First-principles data

We ran r²SCAN on ordered BaAu3In0.5Al0.5 (C2/m) and found that its real permittivity ε′ at 633 nm is -7.9 and its imaginary dielectric function ε2(633 nm) is 15. When CaMg2Pd2Sn2 (R-3m) is calculated with r²SCAN, the real permittivity ε′ at 633 nm is -6.0 and the imaginary dielectric function ε2(633 nm) is 5.4. We ran r²SCAN on Zr4NiAg (P4/mcc) and found that its real permittivity ε′ at 633 nm is -10 and its imaginary dielectric function ε2(633 nm) is 18. When VNiAl (Cmcm) is calculated with r²SCAN, the real permittivity ε′ at 633 nm is 2.1 and the imaginary dielectric function ε2(633 nm) is 22. When Y2Ni5Zn5 (Pmmm) is calculated with r²SCAN, the real permittivity ε′ at 633 nm is -6.5 and the imaginary dielectric function ε2(633 nm) is 17. When ScRh3B (Pm-3m) is calculated with r²SCAN, the real permittivity ε′ at 633 nm is 12 and the imaginary dielectric function ε2(633 nm) is 26. When AgSbSe2 (I4_1/amd) is calculated with r²SCAN, the real permittivity ε′ at 633 nm is 6.7 and the imaginary dielectric function ε2(633 nm) is 21. We ran r²SCAN on La5Ir2Zn5 (C2/m) and found that its real permittivity ε′ at 633 nm is -4.7 and its imaginary dielectric function ε2(633 nm) is 12. We ran r²SCAN on Sc3AgC (R-3c) and found that its real permittivity ε′ at 633 nm is 9.9 and its imaginary dielectric function ε2(633 nm) is 14. We ran r²SCAN on BaPdZn6 (P4/mmm) and found that its real permittivity ε′ at 633 nm is -18 and its imaginary dielectric function ε2(633 nm) is 15. We ran r²SCAN on Mg3AuN (Pm-3m) and found that its real permittivity ε′ at 633 nm is -11 and its imaginary dielectric function ε2(633 nm) is 9.4. When LaMgAl3 (I-4m2) is calculated with r²SCAN, the real permittivity ε′ at 633 nm is -0.72 and the imaginary dielectric function ε2(633 nm) is 28. When YScIn (P6_3/mmc) is calculated with r²SCAN, the real permittivity ε′ at 633 nm is -0.95 and the imaginary dielectric function ε2(633 nm) is 16. When MnPdGe (P-62m) is calculated with r²SCAN, the real permittivity ε′ at 633 nm is -0.53 and the imaginary dielectric function ε2(633 nm) is 18. When Sr3Al2Ge3 (Cmcm) is calculated with r²SCAN, the real permittivity ε′ at 633 nm is 13 and the imaginary dielectric function ε2(633 nm) is 14. We ran r²SCAN on ZnTi2Se4 (Fd-3m) and found that its real permittivity ε′ at 633 nm is 10 and its imaginary dielectric function ε2(633 nm) is 2.7.